DFT results

cubic Cd2AgCe [Fm-3m] | PET-OMat-S (machine-learned potential) | unit cell volume (16 atoms): 378.1 Å³
monoclinic Mg5Se2Te3 [Cm] | SevenNet-0 (machine-learned potential) | unit cell volume: 623.2 Å³ | number of atoms in the cell: 20
monoclinic GeSn2N4 [Pm] | PBE | unit cell volume (Z = 2): 215.8 Å³ | volume per atom: 15.42 Å³
cubic IrTiP [F-43m] | r2SCAN | unit cell volume (12 atoms): 192.1 Å³
monoclinic Er2OS2 [P21/c] | r2SCAN | unit cell volume (20 atoms): 372.4 Å³
rhombohedral AuK2F [R-3m] | r²SCAN-L | unit cell volume (hexagonal axes): 315.7 Å³ | number of formula units Z: 3 | volume per atom: 26.31 Å³
Sc2RhPtIn4 [Amm2] | r2SCAN | unit cell volume (Z = 2): 327.0 Å³ | volume per atom: 20.44 Å³
trigonal Zn3CdMg2Se6 [P3m1] | r2SCAN | unit cell volume: 298.8 Å³ | number of formula units Z: 1
tetragonal NbTa3Si4C8 [I-4m2] | PET-OMat-S (machine-learned potential) | unit cell volume: 397.6 Å³ | number of formula units Z: 2 | volume per atom: 12.42 Å³
tetragonal Al2S2Te [I41md] | LDA | unit cell volume (Z = 4): 479.9 Å³
orthorhombic SO2 [P212121] | LDA | unit cell volume (12 atoms): 174.4 Å³
Sc3AgZn8 [P3m1] | r2SCAN | unit cell volume (Z = 1): 193.0 Å³
ScGaO3 [R-3] | r2SCAN | unit cell volume (hexagonal axes): 319.2 Å³ | number of formula units Z: 6
cubic Ga2Ni6B [Fm-3m] | r2SCAN | unit cell volume (36 atoms): 386.3 Å³
monoclinic Cd3S2Te [C2/m] | PET-MAD-S 1.6 (machine-learned potential) | unit cell volume (24 atoms): 549.9 Å³ | volume per atom: 22.91 Å³
Ti3GaAl2 [Cmmm] | r²SCAN+SOC | unit cell volume: 189.9 Å³ | number of formula units Z: 2 | volume per atom: 15.83 Å³
cubic SnCaCs2F6 [Fm-3m] | r2SCAN | unit cell volume: 793.6 Å³ | number of atoms in the cell: 40
orthorhombic InMoNbB2 [Immm] | r²SCAN+rVV10 | unit cell volume (60 atoms): 831.0 Å³
SrPdIn [P-62m] | r2SCAN | unit cell volume (Z = 3): 223.7 Å³
monoclinic Ni6Rh3Sc2Y [C2/m] | HSE06 (remark: doubtful: it relaxed to a cell whose proportions differ from the given one's by over 8%) | unit cell volume: 345.5 Å³ | number of formula units Z: 2
Ti6IrGa2 [P-62m] | PBEsol | unit cell volume (9 atoms): 143.9 Å³ | volume per atom: 15.99 Å³
tetragonal Sn2Pt5Sc [I4/mmm] | PBEsol | unit cell volume: 267.9 Å³ | number of formula units Z: 2
cubic InAgMgCa [F-43m] | r2SCAN | unit cell volume: 369.6 Å³ | number of formula units Z: 4
Ta3Ga2C [P4132] | r2SCAN | unit cell volume (Z = 4): 347.3 Å³